a stannite Cu₂GeHgS₄(110) slab (a half layer of Cu termination above S) was studied in r2SCAN meta-GGA, where its outward shift δz of outer Cu atoms with respect to mid-slab equals -0.70 Å.
Within r2SCAN+U+rVV10 shifted to the HSE06 gap, C₃H₉Cl₃MnN₂O₂ in Pca2₁, orthorhombic is found to have a n_a(589 nm) of 1.66, a n_b(589 nm) of 1.68 and a n_c(589 nm) of 1.65.
Electrons in Ba₆S₂Se₃Te in C2/m, monoclinic was studied in HSE06 + SOC, where its Seebeck coefficient α for a doping density of 1e+18/cm³ at 900 K equals -636 uV/K, its Seebeck coefficient α for a doping density of 1e+19/cm³ at 900 K equals -438 uV/K, its Seebeck coefficient α for a doping density of 1e+20/cm³ at 900 K equals -244 uV/K and its Seebeck coefficient α for a doping density of 1e+21/cm³ at 900 K equals -84 uV/K.
Within SCAN, AlAsGaSb in Pmm2, orthorhombic is found to have a calculated direct band gap of 0.586 eV.
pyrochlore La2Hf2O7 in Fd-3m was studied in r2SCAN meta-GGA, where its occupation n_5d per La atom equals 1.1, its centre of gravity of the occupied La 5d states with respect to the top of the valence band equals -2.39 eV, its occupation n_4f per La atom equals 0.2, its centre of gravity of the occupied La 4f states with respect to the top of the valence band equals -1.38 eV, its occupation n_5d per Hf atom equals 1.7 and its centre of gravity of the occupied Hf 5d states with respect to the top of the valence band equals -2.73 eV.
Within r2SCAN+rVV10, CsLiNpTe₃ in Cmcm, orthorhombic is found to have a hole effective mass along b of 1.8 m_0, an a-axis hole effective mass of 2.3 m_0 and a hole effective mass along c of 2.6 m_0.
ZrSnO3 in R-3 was studied in r2SCAN+rVV10, where its calculated density equals 4.97 g cm⁻³, its energy relative to competing phases equals 165 meV atom⁻¹ and its cohesive energy per atom equals 6.30 eV per atom.
Within r2SCAN meta-GGA, Au₂Pd₂Ti in C2/m, monoclinic is found to have a PDOS(E_F) of titanium 3d orbitals per eV per atom of Ti of 1.19, a PDOS(E_F) of palladium 4d orbitals per eV per atom of Pd of 0.21 and a PDOS(E_F) of gold 5d orbitals per eV per atom of Au of 0.076.
Within r2SCAN+rVV10, CF₄ in C2/c, monoclinic is found to have a stiffness matrix element C11 of 21.8 GPa, a stiffness matrix element C12 of 5.6 GPa, a stiffness matrix element C13 of 5.3 GPa, a stiffness matrix element C22 of 19.5 GPa, a stiffness matrix element C23 of 4.0 GPa and a stiffness matrix element C33 of 20.7 GPa.
Within r2SCAN meta-GGA, Hf₃NZn₃ in Fd3̄m, cubic is found to have an average linear thermal expansion coefficient at 100 K of 6.7 ppm/K, an average linear thermal expansion coefficient at 200 K of 9.2 ppm/K, an average linear thermal expansion coefficient at 300 K of 10.1 ppm/K, an average linear thermal expansion coefficient at 400 K of 10.5 ppm/K, an average linear thermal expansion coefficient at 500 K of 10.8 ppm/K and an average linear thermal expansion coefficient at 700 K of 11.1 ppm/K.
Within r2SCAN meta-GGA, La2FeIr4Sn3 in P-4m2 is found to have a bulk elastic modulus of 138 GPa.
CoFeIrV in Pmmm, orthorhombic was studied in r2SCAN + SOC, where its Co orbital moment for magnetization along the b axis equals 0.060 μ_B.